DFT results

r²SCAN + spin-orbit coupling run on monoclinic SnHgAg2Se3S (Cm, no. 8) (remark: The undoped crystal's own electrons and holes change the coefficient by 10 μV/K or more up to 10¹⁸ per cm³ at 300 K, up to 10¹⁹ at 600 K and up to 10²⁰ at 900 K, and the second set's often at heavier doping and lower temperature too. Those values, of which some even have their sign reversed, hang on the gap, and on giving electrons and holes the same relaxation time. r2SCAN usually makes a gap too narrow. HSE06 gives these bands a gap of 0.57 eV) finished: thermopower S (undoped, T = 300 K) = -173 uV/K, thermopower S (undoped, T = 600 K) = -93 uV/K, thermopower S (undoped, T = 900 K) = -69 uV/K
r²SCAN + spin-orbit coupling run on monoclinic ZrHf2Se6 (C2/m, no. 12) (remark: The undoped crystal's own electrons and holes change the coefficient by 10 μV/K or more up to 10¹⁸ per cm³ at 600 K and up to 10¹⁹ at 900 K, and the second set's often at heavier doping and lower temperature too. Those values hang on the gap, and on giving electrons and holes the same relaxation time. r2SCAN usually makes a gap too narrow. HSE06 gives these bands a gap of 0.77 eV) finished: thermopower S (undoped, T = 300 K) = 88 uV/K, thermopower S (undoped, T = 600 K) = -6 uV/K, thermopower S (undoped, T = 900 K) = -28 uV/K
HSE06 + spin-orbit coupling run on tetragonal Ru2CaP2 (I4/mmm, no. 139) finished: intrinsic Seebeck coefficient along the a axis at 300 K = -1 uV/K, intrinsic Seebeck coefficient along the a axis at 600 K = -2 uV/K, intrinsic Seebeck coefficient along the a axis at 900 K = -3 uV/K, Seebeck coefficient along c at zero doping and T = 300 K = -1 uV/K, Seebeck coefficient along c at zero doping and T = 600 K = -1 uV/K, Seebeck coefficient along c at zero doping and T = 900 K = -2 uV/K
HSE06 + spin-orbit coupling run on rhombohedral Sb2Se2S (R3m, no. 160) finished: intrinsic Seebeck coefficient along the a axis at 300 K = -434 uV/K, intrinsic Seebeck coefficient along the a axis at 600 K = -180 uV/K, intrinsic Seebeck coefficient along the a axis at 900 K = -112 uV/K, Seebeck coefficient along c at zero doping and T = 600 K = 377 uV/K, Seebeck coefficient along c at zero doping and T = 900 K = 372 uV/K
HSE06 + spin-orbit coupling run on BaPtS2 (Cmcm) finished: thermopower S (undoped, T = 600 K) = -109 uV/K, thermopower S (undoped, T = 900 K) = -94 uV/K
r²SCAN + spin-orbit coupling run on trigonal Y2CH2 (P-3m1, no. 164) (remark: The undoped crystal's own electrons and holes change the coefficient by 10 μV/K or more up to 10²⁰ per cm³ at 300 K, up to 10²⁰ at 600 K and up to 10²⁰ at 900 K, and the second set's often at heavier doping and lower temperature too. Those values, of which some even have their sign reversed, hang on the overlap, and on giving electrons and holes the same relaxation time. r2SCAN can close a real gap. HSE06 gives these bands no gap) finished: intrinsic Seebeck coefficient along the a axis at 300 K = -24 uV/K, intrinsic Seebeck coefficient along the a axis at 600 K = -33 uV/K, intrinsic Seebeck coefficient along the a axis at 900 K = -35 uV/K, Seebeck coefficient along c at zero doping and T = 300 K = -32 uV/K, Seebeck coefficient along c at zero doping and T = 600 K = -49 uV/K, Seebeck coefficient along c at zero doping and T = 900 K = -59 uV/K
HSE06 + spin-orbit coupling run on orthorhombic MgSrBaSb2 (Cmc21, no. 36) finished: thermopower S (undoped, T = 600 K) = -181 uV/K, thermopower S (undoped, T = 900 K) = -157 uV/K
HSE06 + spin-orbit coupling run on orthorhombic ScCuSrSeS2 (Cmcm, no. 63) finished: intrinsic Seebeck coefficient along the a axis at 900 K = -148 uV/K, thermopower S (undoped, b direction, 900 K) = -686 uV/K, Seebeck coefficient along c at zero doping and T = 900 K = 451 uV/K
HSE06 + spin-orbit coupling run on BaSrZnAs2 (Cmc21) finished: intrinsic Seebeck coefficient along the a axis at 600 K = -305 uV/K, intrinsic Seebeck coefficient along the a axis at 900 K = -275 uV/K, thermopower S (undoped, b direction, 900 K) = 100 uV/K, Seebeck coefficient along c at zero doping and T = 600 K = -381 uV/K, Seebeck coefficient along c at zero doping and T = 900 K = -184 uV/K
r²SCAN + spin-orbit coupling run on monoclinic MnP4 (Cc, no. 9) (remark: The undoped crystal's own electrons and holes change the coefficient by 10 μV/K or more up to 10¹⁸ per cm³ at 600 K and up to 10¹⁹ at 900 K, and the second set's often at heavier doping and lower temperature too. Those values hang on the gap, and on giving electrons and holes the same relaxation time. r2SCAN usually makes a gap too narrow. HSE06 gives these bands a gap of 1.70 eV) finished: undoped Seebeck coefficient along the best-conducting direction at 600 K = 512 uV/K, undoped Seebeck coefficient along the best-conducting direction at 900 K = 380 uV/K, thermoelectric power of the undoped crystal along its second-best conducting axis at 600 K = 185 uV/K, thermoelectric power of the undoped crystal along its second-best conducting axis at 900 K = 114 uV/K, intrinsic thermopower along the third most conductive direction at 600 K = -316 uV/K, intrinsic thermopower along the third most conductive direction at 900 K = -210 uV/K
r²SCAN + spin-orbit coupling run on TmPdAs (Pnma) (remark: The undoped crystal's own electrons and holes change the coefficient by 10 μV/K or more up to 10¹⁹ per cm³ at 300 K, up to 10²⁰ at 600 K and up to 10²⁰ at 900 K, and the second set's often at heavier doping and lower temperature too. Those values, of which some even have their sign reversed, hang on the gap, and on giving electrons and holes the same relaxation time. r2SCAN usually makes a gap too narrow. In the DFT code and without spin-orbit coupling, HSE06 gives these bands no gap) finished: thermopower S (undoped, T = 300 K) = 0 uV/K, thermopower S (undoped, T = 600 K) = -9 uV/K, thermopower S (undoped, T = 900 K) = -16 uV/K
r²SCAN + spin-orbit coupling run on MgHgCd2S4 (I-42m) finished: thermopower S (undoped, T = 900 K) = -597 uV/K
HSE06 + spin-orbit coupling run on monoclinic InHgCuTe3 (Cm, no. 8) finished: intrinsic thermopower along the third most conductive direction at 300 K = -518 uV/K, intrinsic thermopower along the third most conductive direction at 600 K = -259 uV/K, intrinsic thermopower along the third most conductive direction at 900 K = -179 uV/K
r²SCAN + spin-orbit coupling run on monoclinic Zn2Ba3As4 (C2/m, no. 12) (remark: The undoped crystal's own electrons and holes change the coefficient by 10 μV/K or more up to 10²⁰ per cm³ at 300 K, up to 10²⁰ at 600 K and up to 10²⁰ at 900 K, and the second set's often at heavier doping and lower temperature too. Those values, of which some even have their sign reversed, hang on the overlap, and on giving electrons and holes the same relaxation time. r2SCAN can close a real gap. HSE06 gives these bands no gap) finished: undoped Seebeck coefficient along the best-conducting direction at 300 K = -14 uV/K, undoped Seebeck coefficient along the best-conducting direction at 600 K = -37 uV/K, undoped Seebeck coefficient along the best-conducting direction at 900 K = -50 uV/K, thermoelectric power of the undoped crystal along its second-best conducting axis at 300 K = -4 uV/K, thermoelectric power of the undoped crystal along its second-best conducting axis at 600 K = 17 uV/K, thermoelectric power of the undoped crystal along its second-best conducting axis at 900 K = 20 uV/K
HSE06 + spin-orbit coupling run on AuTe2Cl (Cmcm) finished: thermopower S (undoped, T = 600 K) = 8 uV/K, thermopower S (undoped, T = 900 K) = 2 uV/K
r²SCAN + spin-orbit coupling run on SeS (C2) finished: undoped Seebeck coefficient along the best-conducting direction at 900 K = -522 uV/K, thermoelectric power of the undoped crystal along its second-best conducting axis at 900 K = 553 uV/K, intrinsic thermopower along the third most conductive direction at 900 K = -106 uV/K
r²SCAN + spin-orbit coupling run on rhombohedral Ru3Zr2Sb2 (R3m, no. 160) (remark: The undoped crystal's own electrons and holes change the coefficient by 10 μV/K or more up to 10¹⁸ per cm³ at 600 K and up to 10¹⁹ at 900 K, and the second set's often at heavier doping and lower temperature too. Those values hang on the gap, and on giving electrons and holes the same relaxation time. HSE06 gives these bands a gap of 1.15 eV) finished: thermopower S (undoped, T = 600 K) = 503 uV/K, thermopower S (undoped, T = 900 K) = 365 uV/K
HSE06 + spin-orbit coupling run on tetragonal ordered BeGe0.5Si0.5P2 (I-4, no. 82) finished: intrinsic Seebeck coefficient along the a axis at 900 K = 74 uV/K, Seebeck coefficient along c at zero doping and T = 900 K = 223 uV/K
r²SCAN + spin-orbit coupling run on orthorhombic PdZrGe (Pnma, no. 62) (remark: The undoped crystal's own electrons and holes change the coefficient by 10 μV/K or more up to 10²⁰ per cm³ at 300 K, up to 10²¹ at 600 K and up to 10²¹ at 900 K, and the second set's often at heavier doping and lower temperature too. Those values, of which some even have their sign reversed, hang on the overlap, and on giving electrons and holes the same relaxation time. HSE06 gives these bands no gap) finished: intrinsic Seebeck coefficient along the a axis at 300 K = 25 uV/K, intrinsic Seebeck coefficient along the a axis at 600 K = 43 uV/K, intrinsic Seebeck coefficient along the a axis at 900 K = 34 uV/K, thermopower S (undoped, b direction, 300 K) = -37 uV/K, thermopower S (undoped, b direction, 600 K) = -40 uV/K, thermopower S (undoped, b direction, 900 K) = -32 uV/K
r²SCAN + spin-orbit coupling run on orthorhombic AlY3C3 (Pmma, no. 51) (remark: The undoped crystal's own electrons and holes change the coefficient by 10 μV/K or more up to 10²¹ per cm³ at 300 K, up to 10²¹ at 600 K and up to 10²¹ at 900 K, and the second set's often at heavier doping and lower temperature too. Those values, of which some even have their sign reversed, hang on the overlap, and on giving electrons and holes the same relaxation time. r2SCAN can close a real gap. HSE06 gives these bands no gap) finished: intrinsic Seebeck coefficient along the a axis at 300 K = 3 uV/K, intrinsic Seebeck coefficient along the a axis at 600 K = -2 uV/K, intrinsic Seebeck coefficient along the a axis at 900 K = -10 uV/K, thermopower S (undoped, b direction, 300 K) = -1 uV/K, thermopower S (undoped, b direction, 600 K) = 1 uV/K
HSE06 + spin-orbit coupling run on monoclinic CdAg2SiSe3S (Cm, no. 8) finished: thermopower S (undoped, T = 900 K) = -593 uV/K
r²SCAN + spin-orbit coupling run on NbNiTe5 (Cmcm) (remark: The undoped crystal's own electrons and holes change the coefficient by 10 μV/K or more up to 10²¹ per cm³ at 300 K, up to 10²¹ at 600 K and up to 10²¹ at 900 K, and the second set's often at heavier doping and lower temperature too. Those values, of which some even have their sign reversed, hang on the overlap, and on giving electrons and holes the same relaxation time. r2SCAN can close a real gap. HSE06 gives these bands no gap) finished: Seebeck coefficient along c at zero doping and T = 300 K = -8 uV/K, Seebeck coefficient along c at zero doping and T = 600 K = -17 uV/K, Seebeck coefficient along c at zero doping and T = 900 K = -31 uV/K
HSE06 + spin-orbit coupling run on orthorhombic ZrP2 (Pnma, no. 62) finished: thermopower S (undoped, T = 600 K) = -4 uV/K, thermopower S (undoped, T = 900 K) = -7 uV/K
HSE06 + spin-orbit coupling run on tetragonal SnGa4Sb2Se (I-42m, no. 121) finished: intrinsic Seebeck coefficient along the a axis at 300 K = -717 uV/K, intrinsic Seebeck coefficient along the a axis at 600 K = -350 uV/K, intrinsic Seebeck coefficient along the a axis at 900 K = -247 uV/K, Seebeck coefficient along c at zero doping and T = 300 K = -653 uV/K, Seebeck coefficient along c at zero doping and T = 600 K = -347 uV/K, Seebeck coefficient along c at zero doping and T = 900 K = -237 uV/K
r²SCAN + spin-orbit coupling run on orthorhombic SnZnCu2S4 (Pmn21, no. 31) (remark: The undoped crystal's own electrons and holes change the coefficient by 10 μV/K or more up to 10¹⁹ per cm³ at 600 K and up to 10²⁰ at 900 K, and the second set's often at heavier doping and lower temperature too. Those values, of which some even have their sign reversed, hang on the gap, and on giving electrons and holes the same relaxation time. r2SCAN usually makes a gap too narrow. HSE06 gives these bands a gap of 1.22 eV) finished: thermopower S (undoped, T = 300 K) = -473 uV/K, thermopower S (undoped, T = 600 K) = -252 uV/K, thermopower S (undoped, T = 900 K) = -172 uV/K
r²SCAN + spin-orbit coupling run on rock-salt GaN (remark: The undoped crystal's own electrons and holes change the coefficient by 10 μV/K or more up to 10¹⁸ per cm³ at 900 K, and the second set's often at heavier doping and lower temperature too. Those values hang on the gap, and on giving electrons and holes the same relaxation time. r2SCAN usually makes a gap too narrow. HSE06 gives these bands a gap of 1.90 eV) finished: thermopower S (undoped, T = 900 K) = -221 uV/K
HSE06 + spin-orbit coupling run on rhombohedral In4MgCaS8 (R3m, no. 160) finished: thermopower S (undoped, T = 900 K) = -765 uV/K
r²SCAN + spin-orbit coupling run on Sc2SnTe4 (C2/m) (remark: The undoped crystal's own electrons and holes change the coefficient by 10 μV/K or more up to 10¹⁹ per cm³ at 300 K, up to 10²⁰ at 600 K and up to 10²⁰ at 900 K, and the second set's often at heavier doping and lower temperature too. Those values, of which some even have their sign reversed, hang on the gap, and on giving electrons and holes the same relaxation time. r2SCAN usually makes a gap too narrow. HSE06 gives these bands a gap of 0.27 eV) finished: undoped Seebeck coefficient along the best-conducting direction at 300 K = -112 uV/K, undoped Seebeck coefficient along the best-conducting direction at 600 K = -92 uV/K, undoped Seebeck coefficient along the best-conducting direction at 900 K = -74 uV/K, thermoelectric power of the undoped crystal along its second-best conducting axis at 300 K = -52 uV/K, thermoelectric power of the undoped crystal along its second-best conducting axis at 600 K = -28 uV/K, thermoelectric power of the undoped crystal along its second-best conducting axis at 900 K = -7 uV/K
HSE06 + spin-orbit coupling run on SrCa4Te5 (I4/mmm) finished: intrinsic Seebeck coefficient along the a axis at 900 K = -288 uV/K
r²SCAN + spin-orbit coupling run on tetragonal Pt4ZrHf2Sb4 (I-42m, no. 121) (remark: The undoped crystal's own electrons and holes change the coefficient by 10 μV/K or more up to 10¹⁸ per cm³ at 900 K, and the second set's often at heavier doping and lower temperature too. Those values hang on the gap, and on giving electrons and holes the same relaxation time. HSE06 gives these bands a gap of 1.33 eV) finished: intrinsic Seebeck coefficient along the a axis at 600 K = 134 uV/K, intrinsic Seebeck coefficient along the a axis at 900 K = 50 uV/K, Seebeck coefficient along c at zero doping and T = 600 K = -26 uV/K, Seebeck coefficient along c at zero doping and T = 900 K = -53 uV/K
r²SCAN + spin-orbit coupling run on tetragonal Bi2Ca2Sr2Se (I4/mmm, no. 139) (remark: The undoped crystal's own electrons and holes change the coefficient by 10 μV/K or more up to 10¹⁸ per cm³ at 900 K, and the second set's often at heavier doping and lower temperature too. Those values hang on the gap, and on giving electrons and holes the same relaxation time. r2SCAN usually makes a gap too narrow. HSE06 gives these bands a gap of 0.48 eV) finished: intrinsic Seebeck coefficient along the a axis at 300 K = -590 uV/K, intrinsic Seebeck coefficient along the a axis at 600 K = -267 uV/K, intrinsic Seebeck coefficient along the a axis at 900 K = -144 uV/K, Seebeck coefficient along c at zero doping and T = 900 K = 242 uV/K
r²SCAN + spin-orbit coupling run on rhombohedral Cd2HgO3 (R-3m, no. 166) (remark: The undoped crystal's own electrons and holes change the coefficient by 10 μV/K or more up to 10¹⁹ per cm³ at 600 K and up to 10²⁰ at 900 K, and the second set's often at heavier doping and lower temperature too. Those values, of which some even have their sign reversed, hang on the gap, and on giving electrons and holes the same relaxation time. r2SCAN usually makes a gap too narrow. HSE06 gives these bands a gap of 1.35 eV) finished: intrinsic Seebeck coefficient along the a axis at 300 K = -414 uV/K, intrinsic Seebeck coefficient along the a axis at 600 K = -173 uV/K, intrinsic Seebeck coefficient along the a axis at 900 K = -102 uV/K, Seebeck coefficient along c at zero doping and T = 300 K = -498 uV/K, Seebeck coefficient along c at zero doping and T = 600 K = -241 uV/K, Seebeck coefficient along c at zero doping and T = 900 K = -171 uV/K